formula  space group  functional  result
InAl5Sb6  Pm  GGA-PBEsol  unit-cell volume (Z = 1) 361.6 Å³
Tl2NiMnO6  #146  r2SCAN+U  volume of the unit cell (hexagonal axes) 353.4 Å³; number of formula units Z 3